An aluminum atom occupying a hafnium lattice site in ordered Hf$_{0.5}$Zr$_{0.5}$O$_2$ (space group Pc, no. 7) (ordered alloy) was studied in DFT-r2SCAN (remark: the host may rearrange around Al_Hf(+1)), where its donor level (0/1+) above E$_v$ equals -0.10 eV.

Hydrogen in an interstitial position in wurtz-stannite copper cadmium tin sulfide was studied in r2SCAN with HSE06 band edges (remark: further charges may be stable), where its transition level (1-/1+) above E$_v$ equals 1.02 eV and its transition level (1-/1+) below E$_c$ equals 0.11 eV.

Within DFT-HSE06, Nb on Ti's site in rhombohedral BaTiO3 (space group R3m) (remark: further charges may be stable) is found to have a donor level (0/1+) above E$_v$ of 3.40 eV and a donor level (0/1+) below E$_c$ of 0.80 eV.

Within r2SCAN+rVV10 with HSE06 band edges, the sulfur vacancy in orthorhombic ordered ZrSe$_{1.5}$S$_{0.5}$ (space group Pmn2$_1$, no. 31) (remark: further charges may be stable) is found to have a double donor level (1+/2+) above E$_v$ of 0.85 eV and a double donor level (1+/2+) below E$_c$ of 0.33 eV.

Within r2SCAN with HSE06 band edges, F on O's site in Rb4ThMo4O16 (space group C2/c) (site 8f at 0.18 0.29 0.08) is found to have a donor level (0/1+) above E$_v$ of 4.14 eV and a donor level (0/1+) below E$_c$ of 1.00 eV.

Within DFT-HSE06, the antimony vacancy in monoclinic antimony trisulfide (space group C2/m, no. 12) (crystallographic site 4i, (x, y, z) = (0.13, 0, 0.49)) is found to have a transition level (3-/1+) above E$_v$ of 0.80 eV and a transition level (3-/1+) below E$_c$ of 0.81 eV.

Interstitial Cu in chalcopyrite CuAlSe2 (space group I-42d) was studied in r2SCAN with HSE06 band edges, where its donor level (0/1+) above E$_v$ equals 1.96 eV, its donor level (0/1+) below E$_c$ equals 0.32 eV, its acceptor level (1-/0) above E$_v$ equals 1.98 eV and its acceptor level (1-/0) below E$_c$ equals 0.30 eV.

Within r2SCAN with HSE06 band edges, a thulium atom occupying a bismuth lattice site in orthorhombic SrBiO$_2$Br (space group Cmcm, no. 63) (remark: 4f levels left out) is found to have a donor level (0/1+) above E$_v$ of 0.48 eV and a donor level (0/1+) below E$_c$ of 3.78 eV.